First-principles data

[r²SCAN+U] Co₂F₇K₃ (C2), calculated at 300 K: isochoric volumetric heat capacity = 2.56 MJ/(m³ K)
[r2SCAN] dirhodium trisulfate (Rh₂(SO₄)₃) (R3̄), calculated at 300 K: isochoric volumetric heat capacity = 2.09 MJ/(m³ K)